Calculated properties

r2SCAN meta-GGA predicts that Ba4CaF10 [I4/m] has a vibrational free energy at 50 K of 35 meV atom⁻¹, a vibrational free energy at 100 K of 32 meV atom⁻¹, a vibrational free energy at 200 K of 16 meV atom⁻¹, a vibrational free energy at 298 K of -11 meV atom⁻¹, a vibrational free energy at 600 K of -135 meV atom⁻¹ and a vibrational free energy at 1000 K of -359 meV atom⁻¹.
r2SCAN meta-GGA predicts that melilite-type Be2Nd2SiO7 has a vibrational free energy at 50 K of 86 meV atom⁻¹, a vibrational free energy at 100 K of 85 meV atom⁻¹, a vibrational free energy at 200 K of 79 meV atom⁻¹, a vibrational free energy at 298 K of 67 meV atom⁻¹, a vibrational free energy at 600 K of -4 meV atom⁻¹ and a vibrational free energy at 1000 K of -149 meV atom⁻¹.
r2SCAN meta-GGA predicts that CuLuO2 [R-3m] has a vibrational free energy at 50 K of 55 meV atom⁻¹, a vibrational free energy at 100 K of 51 meV atom⁻¹, a vibrational free energy at 200 K of 37 meV atom⁻¹, a vibrational free energy at 298 K of 14 meV atom⁻¹, a vibrational free energy at 600 K of -94 meV atom⁻¹ and a vibrational free energy at 1000 K of -294 meV atom⁻¹.
r²SCAN+rVV10 gives PaAcS4 [P4/mmm] a vibrational free energy at 50 K of 33 meV atom⁻¹, a vibrational free energy at 100 K of 29 meV atom⁻¹, a vibrational free energy at 200 K of 10 meV atom⁻¹, a vibrational free energy at 298 K of -20 meV atom⁻¹, a vibrational free energy at 600 K of -153 meV atom⁻¹ and a vibrational free energy at 1000 K of -388 meV atom⁻¹.
r2SCAN meta-GGA predicts that Nb2P3O12 [C2/c] has a vibrational free energy at 50 K of 90 meV atom⁻¹, a vibrational free energy at 100 K of 88 meV atom⁻¹, a vibrational free energy at 200 K of 80 meV atom⁻¹, a vibrational free energy at 298 K of 66 meV atom⁻¹, a vibrational free energy at 600 K of -8 meV atom⁻¹ and a vibrational free energy at 1000 K of -159 meV atom⁻¹.
r²SCAN+rVV10 predicts that Ba2ZnBi2 [Ibam] has a vibrational free energy at 50 K of 13 meV atom⁻¹, a vibrational free energy at 100 K of 4 meV atom⁻¹, a vibrational free energy at 200 K of -30 meV atom⁻¹, a vibrational free energy at 298 K of -77 meV atom⁻¹, a vibrational free energy at 600 K of -264 meV atom⁻¹ and a vibrational free energy at 1000 K of -572 meV atom⁻¹.
r2SCAN meta-GGA predicts that SrAu2Ga2 [P4/nmm] has a vibrational free energy at 50 K of 18 meV atom⁻¹, a vibrational free energy at 100 K of 10 meV atom⁻¹, a vibrational free energy at 200 K of -20 meV atom⁻¹, a vibrational free energy at 298 K of -61 meV atom⁻¹, a vibrational free energy at 600 K of -234 meV atom⁻¹ and a vibrational free energy at 1000 K of -522 meV atom⁻¹.
r²SCAN+rVV10 predicts that SnTe2Se6 [C2/m] has a vibrational free energy at 50 K of 21 meV atom⁻¹, a vibrational free energy at 100 K of 15 meV atom⁻¹, a vibrational free energy at 200 K of -12 meV atom⁻¹, a vibrational free energy at 298 K of -50 meV atom⁻¹, a vibrational free energy at 600 K of -210 meV atom⁻¹ and a vibrational free energy at 1000 K of -483 meV atom⁻¹.
r²SCAN+rVV10 predicts that ordered Mg0.75Hg0.25Se [P-43m] has a vibrational free energy at 50 K of 30 meV atom⁻¹, a vibrational free energy at 100 K of 25 meV atom⁻¹, a vibrational free energy at 200 K of 2 meV atom⁻¹, a vibrational free energy at 298 K of -31 meV atom⁻¹, a vibrational free energy at 600 K of -174 meV atom⁻¹ and a vibrational free energy at 1000 K of -424 meV atom⁻¹.
r2SCAN meta-GGA predicts that B2 CuSc [Pm-3m] has a vibrational free energy at 50 K of 26 meV atom⁻¹, a vibrational free energy at 100 K of 22 meV atom⁻¹, a vibrational free energy at 200 K of 0.0 meV atom⁻¹, a vibrational free energy at 298 K of -33 meV atom⁻¹, a vibrational free energy at 600 K of -177 meV atom⁻¹ and a vibrational free energy at 1000 K of -429 meV atom⁻¹.
r2SCAN meta-GGA gives GaCaF5 [C2/c] a vibrational free energy at 50 K of 52 meV atom⁻¹, a vibrational free energy at 100 K of 50 meV atom⁻¹, a vibrational free energy at 200 K of 37 meV atom⁻¹, a vibrational free energy at 298 K of 16 meV atom⁻¹, a vibrational free energy at 600 K of -87 meV atom⁻¹ and a vibrational free energy at 1000 K of -280 meV atom⁻¹.
r²SCAN+U predicts that VNbF6 [P-1] has a vibrational free energy at 50 K of 51 meV atom⁻¹, a vibrational free energy at 100 K of 48 meV atom⁻¹, a vibrational free energy at 200 K of 35 meV atom⁻¹, a vibrational free energy at 298 K of 13 meV atom⁻¹, a vibrational free energy at 600 K of -93 meV atom⁻¹ and a vibrational free energy at 1000 K of -291 meV atom⁻¹.
r²SCAN+U predicts that VLuO3 [Pnma] has a vibrational free energy at 50 K of 66 meV atom⁻¹, a vibrational free energy at 100 K of 64 meV atom⁻¹, a vibrational free energy at 200 K of 56 meV atom⁻¹, a vibrational free energy at 298 K of 40 meV atom⁻¹, a vibrational free energy at 600 K of -46 meV atom⁻¹ and a vibrational free energy at 1000 K of -214 meV atom⁻¹.
r2SCAN meta-GGA predicts that Ag6(PF6)F6 [R-3] has a vibrational free energy at 50 K of 43 meV atom⁻¹, a vibrational free energy at 100 K of 37 meV atom⁻¹, a vibrational free energy at 200 K of 15 meV atom⁻¹, a vibrational free energy at 298 K of -17 meV atom⁻¹, a vibrational free energy at 600 K of -153 meV atom⁻¹ and a vibrational free energy at 1000 K of -391 meV atom⁻¹.
r2SCAN meta-GGA predicts that MgSnTeO6 [P321] has a vibrational free energy at 50 K of 76 meV atom⁻¹, a vibrational free energy at 100 K of 75 meV atom⁻¹, a vibrational free energy at 200 K of 68 meV atom⁻¹, a vibrational free energy at 298 K of 55 meV atom⁻¹, a vibrational free energy at 600 K of -20 meV atom⁻¹ and a vibrational free energy at 1000 K of -173 meV atom⁻¹.
r2SCAN meta-GGA predicts that pyrite-type PdAs2 has a vibrational free energy at 50 K of 34 meV atom⁻¹, a vibrational free energy at 100 K of 31 meV atom⁻¹, a vibrational free energy at 200 K of 15 meV atom⁻¹, a vibrational free energy at 298 K of -11 meV atom⁻¹, a vibrational free energy at 600 K of -136 meV atom⁻¹ and a vibrational free energy at 1000 K of -360 meV atom⁻¹.